Simulation summary

We ran SevenNet-l3i5 (machine-learned potential) on Ge2 Hf1 O8 Si1 (space group P2/m, monoclinic) and found that its unit cell volume is 119.5 Å³, its number of formula units Z is 1 and its volume per atom is 9.961 Å³. We ran PET-OMAD-S (machine-learned potential) on chalcopyrite CuInTe₂ and found that its unit cell volume (Z = 4) is 475.9 Å³. We ran r2SCAN on Cu1 Ru3 (space group Pmm2, orthorhombic) and found that its unit cell volume is 52.65 Å³, its number of atoms in the cell is 4 and its volume per atom is 13.16 Å³. When AuMn (space group Pm-3m) is calculated with PW91 (remark: not the ground state), the unit cell volume (Z = 1) is 33.16 Å³ and the volume per atom is 16.58 Å³. We ran r2SCAN on SrMo2O6 (space group P1) and found that its unit cell volume (72 atoms) is 967.0 Å³. When Ir1 Mg1 O4 (space group P2₁/c, monoclinic) is calculated with MACE-MPA-0 (machine-learned potential), the unit cell volume is 134.1 Å³, the number of formula units Z is 2 and the volume per atom is 11.17 Å³. When Mg3 Se4 Te2 Zn3 (space group Cm, monoclinic) is calculated with PET-OMat-S+D3(BJ) (machine-learned potential), the unit cell volume (24 atoms) is 629.5 Å³. We ran HSE06 on Mo3 Ta1 Ti2 (space group Cmmm, orthorhombic) and found that its unit cell volume is 190.9 Å³ and its number of formula units Z is 2.